| Formula | Symmetry | Case | Functional | Result |
|---|---|---|---|---|
| VB₄ | No. 71 | - | DFT (PBEsol) | volume 7.7 Å³/atom |
| K3NbO2S2 | Fmm2 | - | r²SCAN+rVV10 | nearest-neighbour bond length d(Nb–O) 1.80 Å; nearest-neighbour bond length d(Nb–S) 2.35 Å; nearest-neighbour bond length d(K–O) 2.76 Å |
| ScNb₀.₆₅Ta₀.₃₅O₄ | No. 13 | configurationally random alloy | r2SCAN meta-GGA | mixing energy 0.0 meV/atom; Ω (regular solution model) -0.001 eV per shared site; mass density 5.53 g/cm3; deviation from Vegard's law, (V − V_Vegard)/V_Vegard 0.0 % |
| SrCaCuO2Cl2 | I4mm | - | r2SCAN meta-GGA | energy above hull (E_hull) 14 meV/atom; atomisation energy per atom 4.65 eV per atom; mass density 4.12 g/cm3 |
| Rb₄Th₂(P₂Se₆)₃ | No. 2 | Cl_Se center, site 2i at 0.27 0.03 0.98 | HSE06 hybrid DFT | (1+/1-) charge transition level above the VBM 1.23 eV; (1+/1-) charge transition level below the CBM 1.11 eV |
| V₂WCr | No. 71 | - | DFT (PBEsol) | mass density 10.68 g/cm3; formation energy with respect to competing phases 29 meV/atom; total density of states (TDOS) at EF 0.90 per eV per atom |
| C4H12Cl2FeO4 | P21/c | - | r²SCAN+rVV10 | Vzz at the Fe nucleus 16.5 ×10²¹ V/m²; electric field gradient asymmetry η at the iron nucleus 0.24; Vzz at the Cl nucleus 6.51 ×10²¹ V/m²; electric field gradient asymmetry η at the chlorine nucleus 0.71; absolute value of the nuclear quadrupole coupling constant of chlorine 12.9 MHz; highest NQR transition frequency for Cl 6.94 MHz |
| Y₂ZrS₅ | No. 62 | - | r2SCAN meta-GGA | linear pressure coefficient of Eg -15.3 meV/GPa; calculated volume deformation potential of the band gap aV 1.37 eV; calculated direct-gap volume deformation potential aV 1.37 eV; bulk modulus of elasticity 89.3 GPa |